Simulation summary

Q: What does r2SCAN give for hexagonal La3MnAlS7 [P63, #173]?
A: The B0 is 61 GPa.

Task: estimate the r2SCAN result for orthorhombic CoZn2Ga [Cmmm, #65].
Answer: density 6.95 g cm⁻³, cohesion energy 2.60 eV per atom and DOS at EF 0.367 per eV per atom

Task: estimate the r²SCAN+rVV10 result for monoclinic MnH2S2 [C2/m, #12].
Answer: Curie–Weiss θ 71 K

Q: What does r2SCAN give for triclinic Mg3Ag6Al2 [P-1, #2]?
A: The DOS at the Fermi level is 0.25 per eV per atom.

Task: estimate the r2SCAN result for α-disodium disulfide [P-62m, #189].
Answer: Froehlich coupling parameter of the electron polaron 2.44, electron polaron binding energy 78 meV, electron polaron effective mass 0.89 m₀, αh 3.30, Eb (hole polaron) 104 meV and m* (hole polaron) 3.0 m₀

Q: What does HSE06+SOC give for electron transport in trigonal CuInP2Se6 (copper indium selenophosphate) [P-31c, #163]?
A: The Seebeck coefficient (1e+18 cm⁻³ doping, 900 K) is -460 uV/K, the Seebeck coefficient (1e+19 cm⁻³ doping, 900 K) is -271 uV/K and the Seebeck coefficient (1e+20 cm⁻³ doping, 900 K) is -141 uV/K.

Task: estimate the r²SCAN+U shifted to the HSE06 gap result for monoclinic NaZr2TiF11 [C2/m, #12].
Answer: principal refractive index at 589 nm (axis close to the bc-plane normal) 0.81, index of refraction at 589 nm for light polarized 6° from the c-axis 1.70 and refractive index nb at 589 nm 1.84

Task: estimate the r2SCAN result for BaLaMg4 [F-43m].
Answer: B0 30 GPa

Q: What does r2SCAN give for cubic Ti2NbPd [Fm-3m, #225]?
A: The average volume per atom is 16.0 A^3/atom.

Task: estimate the HSE06+BSE result for orthorhombic KRbAg2O4 [Amm2, #38].
Answer: electron–hole binding energy of the lowest direct excitonic state 2.099 eV and first bright exciton energy EX 2.366 eV

Q: What does r²SCAN+U give for rhombohedral ZnMnSn2O6 [R3, #146] (for T = 600 K)?
A: The κL along a is 3.4 W/m·K, the κL,b is 3.4 W/m·K and the κph ∥ c is 2.5 W/m·K.

Q: What does r²SCAN+U and HSE06 give for monoclinic Ag2CuFeO4 [P2/m, #10]?
A: The strongest IR peak position is 387 cm-1, the highest infrared intensity among the vibrational modes is 1590 km/mol, the total integrated IR intensity is 4278 km/mol and the highest polar LO phonon frequency is 594 cm-1.

Task: estimate the r²SCAN+U result for monoclinic NaCr3O8 [C2/m, #12] (for T = 300 K).
Answer: κph 2.5 W/m·K, lattice thermal conductivity κ_pure of isotopically pure material 2.5 W/m·K, lattice thermal conductivity at a grain size of 100 nm 2.2 W/m·K, lattice thermal diffusivity αL 1.1 mm²/s, volumetric heat capacity at constant volume 2.27 MJ/(m³ K) and heat-capacity-weighted anharmonic linewidth-to-frequency ratio in percent 3.5

Q: What does HSE06 give for tetragonal ordered Mg0.5Hg0.5Te [I-42d, #122]?
A: The computed direct band gap is 1.63 eV.

Task: estimate the HSE06 result for a hexagonal Mg2Sn3O8(21-30) slab [P63mc, #186] (O termination above a half layer of O and Sn2O2, from the bulk band edges).
Answer: surface electron affinity χ 3.74 eV

Task: estimate the r2SCAN result for tetragonal Mg4Bi [I4/m, #87].
Answer: Bader volume averaged over Mg sites 16.2 Å3 and Bader volume averaged over Bi sites 55.0 Å3

Q: What does r2SCAN give for the (102) surface of Mn5GeB2 [I4/mcm]?
A: The work function Φ is 4.35 eV.

Q: What does AM05 give for rhombohedral Ta2PtAl3 [R-3m, #166]?
A: The near-Fermi-level density of states (DOS, window half-width ≈ 0.2 eV) is 0.438 states/eV per atom.

Q: What does r²SCAN+rVV10 give for C6H6FN [Pca21]?
A: The energy above the convex hull is 245 meV per atom, the cohesion energy is 4.92 eV per atom and the density is 1.52 g cm⁻³.

Q: What does r²SCAN with HSE06 band edges give for a Ge-on-Cu antisite (GeCu) in rhombohedral CuGeAsS [R3m, #160] (at the chemical potential limit most favorable to the defect) (remark: further charges may be stable)?
A: The defect formation energy of the +1 charge state for EF at the valence band edge is 1.58 eV and the defect formation energy of the 0 charge state for EF at the valence band edge is 1.95 eV.

Q: What does r2SCAN give for triclinic BaAl2(P2O7)2 [P-1, #2]?
A: The Froehlich coupling parameter of the electron polaron is 3.19, the electron polaron binding energy is 207 meV, the electron polaron effective mass is 1.3 m₀, the αh is 8.52 and the mean polar LO phonon energy is 62 meV.

Task: estimate the PBEsol+DMFT at 600 K with a fixed double counting result for zinc-blende manganese mononitride (double counting: fixed, bands: pbesol, kelvin: 600).
Answer: percentage of magnetic-ion-derived states at the poorer edge of the DMFT gap Eg, reported as 0 if Eg is zero or set by a wide band 0.00 %

Task: estimate the mBEEF result for tetragonal ZnTaNi2 [P4/mmm, #123] (using the MgTaNi2 cell parameters).
Answer: computed band gap Eg 0.00 eV

Q: What does SOGGA11 give for Mg4Pt2PdZn [R-3m]?
A: The formation energy per atom is -0.66 eV per atom.